Within r2SCAN+rVV10, I4/mmm WSi2(110) on P63/mmc K3Sb(0001) is found to have a minimum distance across the interface d_min of 2.64 Å and an interface dipole potential of 2.65 eV.
Within r2SCAN+rVV10, a Fm-3m Cu (111)/Cmcm BaPdS2 (010) stack is found to have a minimum distance across the interface d_min of 2.33 Å and an interface dipole potential of 1.89 eV.
Within r2SCAN+rVV10, Pm-3m HfRu(100) on F-43m BN(100), fit 2 is found to have a minimum distance across the interface d_min of 2.01 Å and an interface dipole potential of -2.88 eV.
Within r2SCAN+rVV10, a Fm-3m ZrB12 (100)/C2/c BiVO4 (010) stack is found to have a minimum distance across the interface d_min of 1.45 Å and an interface dipole potential of -0.31 eV.
Within r2SCAN+rVV10, an I4/mmm La2BiO2 (101)/P-4m2 AlInAs2 (100) [zincblende (110)] stack is found to have a minimum distance across the interface d_min of 1.76 Å and an interface dipole potential of -2.47 eV.
Within r2SCAN+rVV10, a Fm-3m TbAs (100)/R-3m Ba3As2O8 (0001) stack is found to have a minimum distance across the interface d_min of 2.28 Å and an interface dipole potential of 2.61 eV.
P3121 IrGe4(0001) on R-3 CrCl3(0001) was studied in r2SCAN+rVV10, where its minimum distance across the interface d_min equals 3.62 Å and its interface dipole potential equals -0.44 eV.
Within r2SCAN+rVV10, a Fd-3m LaRu2 (110)/R3c BiFeO3 (11-20) stack is found to have a minimum distance across the interface d_min of 2.01 Å and an interface dipole potential of -1.21 eV.
a Pm-3m ScRh3 (100)/P4_2/nmc HfO2 (001) stack was studied in r2SCAN+rVV10, where its minimum distance across the interface d_min equals 2.02 Å and its interface dipole potential equals 0.34 eV.
Pm-3m MgAu(110) on Fm-3m PbS(100) was studied in r2SCAN+rVV10, where its minimum distance across the interface d_min equals 2.59 Å.
Within r2SCAN+rVV10, a Fm-3m YSe (100)/I4/mmm BaO2 (001) stack is found to have a minimum distance across the interface d_min of 1.90 Å and an interface dipole potential of -1.46 eV.
Within r2SCAN+rVV10, Fd-3m C(100) on P-42m AgIn5Se8(001) is found to have a minimum distance across the interface d_min of 1.81 Å.
a P6_422 TaSi2 (10-11)/I4_1/a NbO2 (101) stack was studied in r2SCAN+rVV10, where its minimum distance across the interface d_min equals 1.75 Å and its interface dipole potential equals 0.91 eV.
Within r2SCAN+rVV10, P63/mmc Ru(0001) on Pn-3m SiC2N4(111) is found to have a minimum distance across the interface d_min of 2.14 Å.
Within r2SCAN+rVV10, a R-3m Bi2Te2Se (0001)/I-42d CuPN2 (100) stack is found to have a minimum distance across the interface d_min of 2.58 Å.
a P6_3/mmc MnSb (10-10)/Fm-3m SrS (100) stack was studied in r2SCAN+rVV10, where its minimum distance across the interface d_min equals 3.12 Å and its interface dipole potential equals 1.11 eV.